First-principles data

PBEsol gives K₂ZnGeCl₆ (R3, No. 146) (remark: doubtful: two programs disagree under PBEsol) a cell volume V (hexagonal axes) of 928.3 Å³, a number of formula units Z of 3 and a volume per atom of 30.94 Å³.
LAK predicts that SrSbBiO6 (P312) has a unit cell volume of 139.5 Å³ and a number of atoms in the cell of 9.
rev-vdW-DF2 predicts that antimony sulfobromide (R3̄m, No. 166) has a cell volume (hexagonal axes, Z = 6) of 508.0 Å³.
PET-OMat-S (machine-learned potential) predicts that fcc titanium has a unit-cell volume (4 atoms) of 68.94 Å³.